Within r²SCAN with spin–orbit coupling, hole carriers in rhombohedral NaSmSe2 (R-3m, rhombohedral) is found to have a maximum S²σ/τ at room temperature of 9.0 ×10¹⁰ W/(m K² s), a maximum S²σ/τ at 600 K of 22 ×10¹⁰ W/(m K² s) and a maximum S²σ/τ at 900 K of 35 ×10¹⁰ W/(m K² s).